Computed values

Na6Sn2Zn (C2/m) by DFT-PBEsol → unit cell volume (18 atoms) 496.1 Å³
dilithium metasilicate (Cmc21) by HSE06+D3 → unit cell volume (Z = 4) 225.1 Å³
PtSe (P42/m) by r2SCAN+rVV10 → unit cell volume (Z = 8) 313.8 Å³
Cd2HgTe3 (I-4m2) by DFT-PBEsol → unit cell volume (12 atoms) 412.3 Å³
CoNb (Pmma) by hybrid DFT (HSE06) → unit cell volume 54.95 Å³, number of atoms in the cell 4
rhombohedral bismuth triselenide by MACE-MPA-0+D3(BJ) (machine-learned potential) → unit cell volume (hexagonal axes, 15 atoms) 424.3 Å³
AlCo8 (I4/mmm) by EAM (force field) → unit cell volume (Z = 2) 210.1 Å³
LiO2Ta (P63/mmc) by PET-OMAD-S (machine-learned potential) → unit cell volume 75.00 Å³, number of atoms in the cell 8, volume per atom 9.375 Å³
Li2Mo4NaSc6W9 (P4/mmm) by DFT (r2SCAN) → unit cell volume (22 atoms) 427.2 Å³, volume per atom 19.42 Å³
BiN2U2 (I4/mmm) by DFT (r2SCAN) → unit cell volume (Z = 2) 194.1 Å³
Ba6KSc (P-6m2) by PET-MAD-S 1.6 (machine-learned potential) → unit cell volume 444.6 Å³, number of formula units Z 1
O6ReU (P4/mmm) by DFT-PBEsol → unit cell volume (8 atoms) 123.8 Å³